First-principles data

compound & space group & theory & result \\
\hline
Na2CuF5 & Imm2 & r2SCAN & average volume of sodium atoms by Bader partitioning 9.1 Å^3; average volume of copper atoms by Bader partitioning 6.8 Å^3; average volume of fluorine atoms by Bader partitioning 16.7 Å^3 \\
orthorhombic Ca12Cu5In & Immm, orthorhombic & r2SCAN & average volume of calcium atoms by Bader partitioning 19.1 Å^3; average volume of copper atoms by Bader partitioning 40.2 Å^3; average volume of indium atoms by Bader partitioning 67.9 Å^3 \\